{"formula": "Cs3HS2O8", "sg": "C2/m, No. 12", "xc": "r²SCAN", "hull distance [meV atom⁻¹]": 2, "cohesive energy E_c [eV/atom]": 4.22, "mass density [g cm⁻³]": 3.87}
{"formula": "C7H5FN2S", "sg": "P21/c, No. 14", "xc": "r2SCAN+rVV10", "hull distance [meV atom⁻¹]": 244, "cohesive energy E_c [eV/atom]": 5.10, "mass density [g cm⁻³]": 1.69}
{"formula": "KPmSe2", "sg": "R-3m, No. 166", "xc": "r2SCAN+rVV10", "remark": "4f levels left out", "hull distance [meV atom⁻¹]": 0.0, "mass density [g cm⁻³]": 4.73}
{"formula": "C7H8Cl2Pt", "sg": "C2/c, No. 15", "xc": "r2SCAN+rVV10", "hull distance [meV atom⁻¹]": 151, "cohesive energy E_c [eV/atom]": 4.62, "mass density [g cm⁻³]": 3.08, "spin-orbit-corrected formation energy per atom [eV/atom]": -0.094}
{"formula": "BaLaCuTeSe2", "sg": "Cmcm, No. 63", "xc": "r2SCAN+rVV10", "hull distance [meV atom⁻¹]": 27, "cohesive energy E_c [eV/atom]": 4.82, "mass density [g cm⁻³]": 5.70, "spin-orbit-corrected formation energy per atom [eV/atom]": -1.733}
{"formula": "Tl2Pd3PtS6", "sg": "P-3m1", "xc": "r²SCAN", "hull distance [meV atom⁻¹]": 0.0, "cohesive energy E_c [eV/atom]": 3.82, "mass density [g cm⁻³]": 6.99, "spin-orbit-corrected formation energy per atom [eV/atom]": -0.474}
{"formula": "perovskite TlCoF3", "xc": "r2SCAN+U", "hull distance [meV atom⁻¹]": 0.0, "mass density [g cm⁻³]": 7.52, "spin-orbit-corrected formation energy per atom [eV/atom]": -2.171}
{"formula": "kagome-staircase nickel orthovanadate", "xc": "r2SCAN+U", "hull distance [meV atom⁻¹]": 0.0, "mass density [g cm⁻³]": 4.85, "measured": "density = 4.86 g/cm³ (powder, X-ray density, X-ray and neutron diffraction)"}
{"formula": "Ca3BN3", "sg": "P63/m, No. 176", "xc": "r²SCAN", "hull distance [meV atom⁻¹]": 78, "cohesive energy E_c [eV/atom]": 5.02, "mass density [g cm⁻³]": 2.92}
{"formula": "BaYAgO3", "sg": "P21/m, No. 11", "xc": "r²SCAN", "hull distance [meV atom⁻¹]": 62, "cohesive energy E_c [eV/atom]": 5.50, "mass density [g cm⁻³]": 5.70}
{"formula": "KAgPu2Cl8", "sg": "P2/m, No. 10", "xc": "r2SCAN+rVV10", "hull distance [meV atom⁻¹]": 88, "cohesive energy E_c [eV/atom]": 3.93, "mass density [g cm⁻³]": 4.33, "spin-orbit-corrected formation energy per atom [eV/atom]": -2.082}
{"formula": "La6Ru2Ge", "sg": "C2/c", "xc": "r²SCAN", "hull distance [meV atom⁻¹]": 125, "cohesive energy E_c [eV/atom]": 4.82, "mass density [g cm⁻³]": 6.92}
{"formula": "Sr2CeNpP4", "sg": "P2/m, No. 10", "xc": "r2SCAN+rVV10", "hull distance [meV atom⁻¹]": 11, "cohesive energy E_c [eV/atom]": 4.84, "mass density [g cm⁻³]": 5.37, "spin-orbit-corrected formation energy per atom [eV/atom]": -1.425}
{"formula": "HfP2O6F2", "sg": "P-3m1, No. 164", "xc": "r2SCAN+rVV10", "hull distance [meV atom⁻¹]": 0.0, "cohesive energy E_c [eV/atom]": 5.98, "mass density [g cm⁻³]": 4.26, "spin-orbit-corrected formation energy per atom [eV/atom]": -3.006}
{"formula": "Na2VSiO4(CO3)", "sg": "P21/m", "xc": "r2SCAN+U", "hull distance [meV atom⁻¹]": 46, "mass density [g cm⁻³]": 2.69}
{"formula": "Li3MnAsO6", "sg": "C2, No. 5", "xc": "r2SCAN+U", "hull distance [meV atom⁻¹]": 60, "mass density [g cm⁻³]": 4.10}
{"formula": "RbYCdCl6", "sg": "P-31c, No. 163", "xc": "r2SCAN+rVV10", "hull distance [meV atom⁻¹]": 32, "cohesive energy E_c [eV/atom]": 3.80, "mass density [g cm⁻³]": 2.92}
{"formula": "ScPuCl6", "sg": "C2/m", "xc": "r2SCAN+rVV10", "hull distance [meV atom⁻¹]": 70, "cohesive energy E_c [eV/atom]": 4.42, "mass density [g cm⁻³]": 3.82, "spin-orbit-corrected formation energy per atom [eV/atom]": -2.430}
{"formula": "C13H14N6O2", "sg": "P-1, No. 2", "xc": "r2SCAN+rVV10", "hull distance [meV atom⁻¹]": 248, "cohesive energy E_c [eV/atom]": 4.88, "mass density [g cm⁻³]": 1.50}
{"formula": "LiAlP4O12", "sg": "Pbcn", "xc": "r²SCAN", "hull distance [meV atom⁻¹]": 1, "cohesive energy E_c [eV/atom]": 5.46, "mass density [g cm⁻³]": 2.53, "measured": "density = 2.541 g/cm³ (orthorhombic, single crystal, calculated from X-ray cell)"}
{"formula": "TlAgSr2I6", "sg": "R3", "xc": "r2SCAN+rVV10", "hull distance [meV atom⁻¹]": 62, "cohesive energy E_c [eV/atom]": 3.13, "mass density [g cm⁻³]": 4.91, "spin-orbit-corrected formation energy per atom [eV/atom]": -1.282}
{"formula": "Y3Al2", "sg": "I4/mcm, No. 140", "xc": "r²SCAN", "hull distance [meV atom⁻¹]": 0.0, "cohesive energy E_c [eV/atom]": 4.31, "mass density [g cm⁻³]": 4.01, "measured": "Y3Al2 (phase not stated): density = 4.101 g/cm³ (X-ray density)"}
{"formula": "chalcopyrite ZnSiAs2", "sg": "I-42d", "xc": "r²SCAN", "hull distance [meV atom⁻¹]": 0.0, "cohesive energy E_c [eV/atom]": 3.25, "mass density [g cm⁻³]": 4.71, "measured": "density = 4.7 g/cm³ (chalcopyrite)"}
{"formula": "PbAsO2F", "sg": "Cmcm", "xc": "r²SCAN", "hull distance [meV atom⁻¹]": 145, "cohesive energy E_c [eV/atom]": 4.01, "mass density [g cm⁻³]": 7.27, "spin-orbit-corrected formation energy per atom [eV/atom]": -1.489}